| compound | method | remark | result |
|---|---|---|---|
| film of Pb(111) on TiSi2(001) (C54 type) | r2SCAN+rVV10 | - | work of separation 1.31 J/m²; work of adhesion (at most twice the metal's surface energy) 0.93 J/m²; contact angle 0 degrees; spacing 2.66 Å |
| Sn(101)/Nb5Se4(110) stack | r2SCAN+rVV10 | - | work of separation 0.953 J/m²; shortest distance across 3.01 Å; contact potential 0.701 eV |
| Im-3m Ra(110) on Ama2 Sr2SnS4(100) | r2SCAN+rVV10 | this method failed a lab check: work of separation | work of separation 1.66 J/m² |
| tetragonal GeO2(100)/NbO2(100) stack | r2SCAN+rVV10 | - | work of separation 1.46 J/m²; shortest distance across 1.88 Å; interface dipole 1.40 eV |
| MgGeP2(110)/SnO2(110) stack | r2SCAN+rVV10 | - | work of separation 1.58 J/m²; shortest distance across 1.67 Å; interface dipole -1.07 eV |
| Dy(10-11)/Sr2Sn(101) stack | r2SCAN+rVV10 | this method failed a lab check: work of separation | work of separation 1.45 J/m² |
| Pt2Ge(10-11)/hexagonal La(0001) stack | r2SCAN+rVV10 | - | work of separation 3.80 J/m²; shortest distance across 2.77 Å; contact potential 1.75 eV |
| InGaO3(11-20)/Ba2CaWO6(001) stack | r2SCAN+rVV10 | - | work of separation 2.04 J/m²; shortest distance across 1.90 Å; interface dipole 2.63 eV |
| Te(10-10)/CaO(100) stack | r2SCAN+rVV10 | - | work of separation 0.373 J/m²; shortest distance across 2.32 Å; interface dipole 1.04 eV |
| Ge(110)/Cu3TaTe4(110) stack, coincidence cell 2 | r2SCAN+rVV10 | - | work of separation 0.799 J/m²; shortest distance across 2.35 Å; interface dipole 0.649 eV |
| Ti(0001)/Ba2TiO4(10-1) stack | r2SCAN+rVV10 | this method failed a lab check: work of separation | work of separation 2.15 J/m² |
| Ni3Sn4(100)/Sb2S3(101) stack | r2SCAN+rVV10 | this method failed a lab check: work of separation | work of separation 1.68 J/m² |
| Ni2Ge(001)/YGa2(0001) stack | r2SCAN+rVV10 | - | work of separation 3.59 J/m²; shortest distance across 2.69 Å; contact potential 0.98 eV |
| BaTe(100)/Lu2O3(110) stack | r2SCAN+rVV10 | - | work of separation 0.993 J/m²; shortest distance across 2.63 Å; interface dipole 0.791 eV |
| Pnnm CuSe2(010) on R-3c Ga2O3(10-11) | r2SCAN+rVV10 | this method failed a lab check: work of separation | work of separation 0.467 J/m² |
| Au(111)/zinc-blende BN(110) stack | r2SCAN+rVV10 | this method failed a lab check: work of separation | work of separation 0.574 J/m² |
| Ru5Si3(100)/B4C(010) stack | r2SCAN+rVV10 | this method failed a lab check: work of separation | work of separation 4.61 J/m² |
| P2/c ScNbO4(11-1) on P21/c ZrO2(11-1) | r2SCAN+rVV10 | - | work of separation 1.97 J/m²; shortest distance across 2.02 Å; interface dipole 0.397 eV |
| Pnma YScO3(100) on Pm-3m LaAlO3(110) | r2SCAN+rVV10 | - | work of separation 3.23 J/m²; shortest distance across 1.93 Å; interface dipole -0.476 eV |
| Fm-3m SnTe(100) on P42/mnm MgH2(100) | r2SCAN+rVV10 | - | work of separation 0.45 J/m²; shortest distance across 2.14 Å; interface dipole -0.02 eV |
| GaSb(110)/SrTiO3(110) stack, coincidence cell 2 | r2SCAN+rVV10 | - | work of separation 0.600 J/m²; shortest distance across 1.88 Å; interface dipole 0.314 eV |
| PdTe(10-11)/TaN(10-11) [P-62m] stack | r2SCAN+rVV10 | - | work of separation 1.98 J/m²; shortest distance across 2.13 Å; contact potential 0.90 eV |
| Fm-3m Yb(100) on P6/mmm ScB2(0001) | r2SCAN+rVV10 | - | work of separation 3.85 J/m²; shortest distance across 2.51 Å; contact potential -2.97 eV |
| NbIr3(100)/Y2BiO2(001) stack | r2SCAN+rVV10 | - | work of separation 3.92 J/m²; shortest distance across 2.76 Å; contact potential -0.242 eV |
| BiOI(001)/BaWO4(001) stack | r2SCAN+rVV10 | - | work of separation 0.320 J/m²; shortest distance across 3.35 Å; interface dipole -0.234 eV |
| Au(100)/NaRhO2(10-14) stack | r2SCAN+rVV10 | this method failed a lab check: work of separation | work of separation 1.25 J/m² |
| Pb(111)/SrZn2P2(0001) stack | r2SCAN+rVV10 | this method failed a lab check: work of separation | work of separation 0.71 J/m² |
| film of Ti(0001) on scheelite-type LiYF4(112) | r2SCAN+rVV10 | this method failed a lab check: a work of adhesion's change between two substrates | work of separation 1.17 J/m²; work of adhesion (at most twice the metal's surface energy) 1.17 J/m²; contact angle 121 degrees |
| Ag2ZnSnS4(001)/cubic LaAlO3(100) stack | r2SCAN+rVV10 | - | work of separation 0.900 J/m²; shortest distance across 2.41 Å; interface dipole -0.115 eV |
| NiSi3P4(101)/hexagonal GaN(11-20) stack | r2SCAN+rVV10 | - | work of separation 1.41 J/m²; shortest distance across 1.76 Å; interface dipole 0.73 eV |
| NaHF2(01-12)/ZnGa2O4(110) stack | r2SCAN+rVV10 | - | work of separation 0.637 J/m²; shortest distance across 2.02 Å; interface dipole -1.23 eV |
| CuInTe2(001)/monoclinic Al2O3(100) stack | r2SCAN+rVV10 | - | work of separation 0.16 J/m²; shortest distance across 3.22 Å; interface dipole 0.01 eV |